DFT results

At the PBEsol level, In3GaPAs3 (space group Cm, monoclinic) shows a volume of the unit cell (16 atoms) of 417.1 Å³.

At the MACE-MPA-0 (machine-learned potential) level, Cd2HfSnO6 (space group R3, rhombohedral) shows a volume of the unit cell (hexagonal axes, Z = 3) of 404.9 Å³.

At the PBE level, CuCr2S4 (space group P2/m) shows a volume of the unit cell of 116.3 Å³, a number of atoms in the cell of 7 and a volume per atom of 16.62 Å³.

According to HSE06, PtSb2 (platinum diantimonide) (space group Fm-3m, cubic) has a volume of the unit cell (12 atoms) of 284.1 Å³ and a volume per atom of 23.67 Å³.